Formula	Symmetry	System	Theory	Remark	Result	measured
Al8Cu3Ru	Pm-3m	Zn_Cu defect, 1 in 6	r2SCAN	-	substitution energy 0.4 eV	-
Ti2SiAs3	P-4m2	-	r2SCAN	-	bare plasma frequency ωpl 3.49 eV; root mean square (RMS) electron velocity on the Fermi surface 5.07 ×10⁵ m/s; ρ0 × λ 21.3 ×10⁻¹⁶ Ω m²; plasma frequency along the direction where it is lowest 1.72 eV; maximum plasma frequency 4.10 eV; ρλ product along the best axis 15.6 ×10⁻¹⁶ Ω m²	-
Ni6Nb4Ta3	R-3m	-	r2SCAN	-	5d orbital population per Ta atom (occupied states) 4.1; occupied Ta 5d band center relative to the Fermi level -2.47 eV; 4d orbital population per Nb atom (occupied states) 4.3; occupied Nb 4d band center relative to the Fermi level -2.31 eV; 3d orbital population per Ni atom (occupied states) 8.7; occupied Ni 3d band center relative to the Fermi level -2.45 eV	-
In9Mg2Ca3	Immm	-	r2SCAN	-	bare plasma frequency ωpl 4.33 eV; root mean square (RMS) electron velocity on the Fermi surface 7.06 ×10⁵ m/s; ρ0 × λ 19.5 ×10⁻¹⁶ Ω m²; plasma frequency along the direction where it is lowest 4.08 eV; maximum plasma frequency 4.73 eV; ρλ product along the best axis 17.3 ×10⁻¹⁶ Ω m²	-
Ni2RhCu	I4/mmm	-	r2SCAN	-	logarithmic volume derivative of the magnetic moment 1.15; K 212 GPa	-
NbCa5N5	Cm	-	r2SCAN	-	static k value 16	-
KAsF6	R-3	(11-20) surface	r2SCAN	-	surface ionization potential (IP) 10.1 eV	-
Cu3YO4	Pm-3n	-	r2SCAN+U	-	magnetic moment per atom 0.2 μ_B/atom	-
PtLa5Se4	I4/mmm	-	r2SCAN	-	Drude plasma energy 3.0 eV; rms Fermi velocity √⟨v_F²⟩ 0.42 ×10⁶ m/s; total DOS at the Fermi level (both spins) 0.56 per eV per atom; electron-phonon coupling strength 0.49; transport EPC parameter 0.51; phonon energy at 50% of the integrated transport EPC strength λtr 8.9 meV	-
NiRbBr3	P63/mmc	-	HSE06	not the ground state	magnetic moment per atom 0.4 μ_B/atom	-
Sn2Pb5Se7	Immm	V_Se (q = 0) defect (site 4 of 4), 28-atom cell, from the pure elements	LDA	doubtful: it includes the strain energy of another functional's geometry	defect formation energy 2.5 eV	-
C12H9BrN2O	P-1	-	HSE06	-	calculated bandgap energy 3.5 eV	-
GaRhCoY2	Imm2	-	r2SCAN	-	C44 21.9 GPa; C55 46.5 GPa; C66 42.0 GPa	-
Sb2Te3(0001) deposited on RbHoS2(11-20)	-	-	r2SCAN+rVV10 with HSE06 band edges	4f levels left out	valence band offset Ev(Sb2Te3) − Ev(RbHoS2) 0.899 eV; conduction band offset Ec(Sb2Te3) − Ec(RbHoS2) -2.04 eV	-
CdAg	P4/nmm	-	HSE06	-	calculated bandgap energy 0.0 eV	CdAg (Pm-3m): band gap = 0 eV (metallic, no gap)
Li2Ba2AsBi	Ama2	-	HSE06	-	volume 30 Å^3/atom	-